Calculated properties

We ran MACE-MPA-0 (machine-learned potential) on Y3ScO (space group Pm-3m) and found that its cell volume V is 117.2 Å³ and its number of formula units Z is 1.

We ran DFT-r2SCAN on orthorhombic Sr<sub>5</sub>GeAs<sub>2</sub> (space group Pnma, #62) and found that its cell volume V is 1100 Å³, its number of atoms in the cell is 32 and its volume per atom is 34.36 Å³.

We ran DFT-r2SCAN on Sr3Sn4 (space group Immm) and found that its cell volume V is 481.7 Å³ and its number of atoms in the cell is 14.

When CdO (space group Fm-3m) is calculated with TM, the cell volume V (8 atoms) is 105.4 Å³.

We ran DFT-PBEsol on HfGe2 (space group Cmcm) and found that its cell volume V is 209.6 Å³ and its number of atoms in the cell is 12.

When cubic LiNbOsSn (space group F-43m, #216) is calculated with DFT-r2SCAN, the cell volume V (Z = 4) is 253.7 Å³ and the volume per atom is 15.86 Å³.

When Mg2CoZn2Ag (space group C2/m) is calculated with PET-OMat-S (machine-learned potential), the cell volume V is 195.1 Å³ and the number of atoms in the cell is 12.

We ran DFT-r2SCAN on tetragonal potassium periodate (KIO<sub>4</sub>) (space group I4<sub>1</sub>/a, #88) and found that its cell volume V is 412.1 Å³ and its number of atoms in the cell is 24.

We ran DFT-r2SCAN on orthorhombic NbPt<sub>2</sub> (space group Immm, #71) and found that its cell volume V is 94.93 Å³ and its number of formula units Z is 2.

We ran DFT-PBEsol on monoclinic Ga<sub>4</sub>Al<sub>4</sub>As<sub>7</sub>Sb (space group Pm, #6) and found that its cell volume V is 376.0 Å³ and its number of formula units Z is 1.

We ran DFT-r2SCAN on InN (space group Pbca) and found that its cell volume V is 261.1 Å³ and its number of atoms in the cell is 16.

When calcite calcium carbonate (space group R-3c, #167) is calculated with DFT-PBEsol, the cell volume V (hexagonal axes, Z = 6) is 364.5 Å³.